Calculated properties

With r2SCAN+U, we obtain for BaSrCoO4 (P21/m) an avg. Bader charge (Ba) of 1.61 e, an avg. Bader charge (Sr) of 1.61 e, an avg. Bader charge (Co) of 1.64 e and an avg. Bader charge (O) of -1.21 e. With r2SCAN, we obtain for Zr2ON2 (P1) an avg. Bader charge (Zr) of 2.46 e, an avg. Bader charge (O) of -1.41 e and an avg. Bader charge (N) of -1.76 e. With r2SCAN+rVV10, we obtain for Nb2Po4OCl10 (P-1) an avg. Bader charge (Nb) of 2.55 e, an avg. Bader charge (Po) of 0.44 e, an avg. Bader charge (O) of -1.05 e and an avg. Bader charge (Cl) of -0.58 e. With r2SCAN, we obtain for MgAgZn (Imma) an avg. Bader charge (Mg) of 1.52 e, an avg. Bader charge (Ag) of -1.12 e and an avg. Bader charge (Zn) of -0.41 e.